Crystal, Space group, Case, Theory, Remark, Result
C7H7NO5S, P-1, -, r2SCAN+rVV10, -, computed energy gap 2.93 eV
Mg2Rh3Sb2(0001), R3m, terminated by Mg over Rh and Sb, r2SCAN, -, work function Φ 3.48 eV
Fr2RbYCl6, Fm-3m, -, r2SCAN+rVV10 shifted to the HSE06 gap, -, refractive index n (λ → ∞) 1.64; high-frequency dielectric constant 2.69; real part of the complex refractive index at 589 nm 1.66; Abbe no. 44; direct absorption onset at α = 1 μm⁻¹ 6.42 eV; computed onset energy in excess of the band gap Eg 0.21 eV
UOs2, P63/mmc, -, r2SCAN, -, μ_0M_s 0.38 T; spin polarisation at the Fermi level 12 %
Mg3CrV2F12, P-1, -, HSE06, -, computed lowest direct bandgap 3.82 eV
Cu2AuGaTe4, I-42m, -, r2SCAN+rVV10, -, D(EF) with spin-orbit interaction 0.53 per eV per atom
SrSn, Pnma, -, r2SCAN, -, density of states at the Fermi level 0.31 per eV per atom
amorphous Si4O5N2, -, interstitial Ag, HSE06, this method failed its lab check in oxides; a learned potential made the glass; HSE06 spreads holes too much in silica; often metastable; the carrier often lies away from the defect, standard deviation of the (+2/+1) trap level above EV among sites 0.19 eV
Ca5Cu2N4, P4/ncc, -, r2SCAN, -, energy separation ΔE to the next valence band 0.00 eV
C8H17B10NO, P21, -, r2SCAN+rVV10, -, mean Bader charge on carbon atoms -0.27 e; mean Bader charge on hydrogen atoms -0.29 e; mean Bader charge on boron atoms 0.95 e; mean Bader charge on oxygen atoms -1.19 e; mean Bader charge on nitrogen atoms -1.32 e
Mg4SnZnO6, P-3m1, -, LDA, -, effective mass of electrons 0.75 m₀
MgGaAlTe2Se2, P1, -, r2SCAN+rVV10, -, magnitude of CQ(Ga) 3.23 MHz; highest pure quadrupole resonance frequency of gallium 1.68 MHz; principal EFG component Vzz at the Al site 0.48 ×10²¹ V/m²; aluminum electric field gradient (EFG) asymmetry parameter 0.57; magnitude of CQ(Al) 1.69 MHz; highest pure quadrupole resonance frequency of aluminum 0.481 MHz
C10H12CdN4O4, P-1, -, r2SCAN+rVV10, -, mean vibrational wavenumber of the Cd sublattice 119 cm⁻¹; mean vibrational wavenumber of the C sublattice 865 cm⁻¹; mean vibrational wavenumber of the O sublattice 479 cm⁻¹; mean vibrational wavenumber of the N sublattice 761 cm⁻¹; mean vibrational wavenumber of the H sublattice 1635 cm⁻¹
Sr2MgCu3As4, P-4m2, -, r2SCAN, -, E_f -0.71 eV per atom
Ba3Si4P6, P21/m, "P-site C, Wyckoff position 4f (0.29, 0.0, 0.18), growth conditions most favorable for the defect", r2SCAN with HSE06 band edges, -, formation energy E_f of the defect with charge +1 for a Fermi level at the top of the valence band 2.07 eV; formation energy E_f of the defect with charge 0 for a Fermi level at the top of the valence band 2.81 eV; formation energy E_f of the defect with charge -1 for a Fermi level at the top of the valence band 3.14 eV
Rb2OsO3, P63/m, -, r2SCAN+rVV10, -, principal EFG component Vzz at the O site 3.56 ×10²¹ V/m²; oxygen electric field gradient (EFG) asymmetry parameter 0.63; magnitude of CQ(O) 2.20 MHz; highest pure quadrupole resonance frequency of oxygen 0.619 MHz
ZrFe5, P6/mmm, -, r2SCAN, -, ρλ along the worst axis 14.4 ×10⁻¹⁶ Ω m²; degree of transport spin polarisation 24 %
Sr2GeTe4, P21/m, -, r2SCAN+rVV10, -, energy separation ΔE to the next valence band 0.43 eV
AgZn2GaTe4, I-42m, conduction electrons, r2SCAN with spin–orbit coupling, -, absolute Seebeck coefficient S(T = 600 K) at doping level N = 1e+18 cm⁻³ -300 uV/K; absolute Seebeck coefficient S(T = 600 K) at doping level N = 1e+19 cm⁻³ -136 uV/K; absolute Seebeck coefficient S(T = 600 K) at doping level N = 1e+20 cm⁻³ -102 uV/K
"non-crystalline silver-germanium-tellurium-selenium (13 at.% Ag, 16 at.% Ge, 42 at.% Te and 29 at.% Se)", -, -, r2SCAN+rVV10, a learned potential made the glass, density 5.68 g cm⁻³
iron(III) selenide, C2/m, temp. 300 K, r2SCAN, -, frequency at 50% cumulative lattice thermal conductivity for 100 nm grains 51 cm⁻¹; frequency at 90% cumulative lattice thermal conductivity for 100 nm grains 143 cm⁻¹
Ba3O2, I41md, "(110) surface, 10.9 Å film", TM, doubtful: it includes the strain energy of another functional's geometry, surface energy 0.30 J/m^2
Pb2NbO2(SeO3)2Cl, P21, "(10-2) surface, ending in O (out of OSe) over Se (out of OSe) and O", r2SCAN, -, mean of the two principal surface stresses (tension positive) 0.4 N/m
CsPbBr3, Pnma, -, "HSE06, with r2SCAN's spin-orbit correction", -, computed photodiode band gap 3.18 eV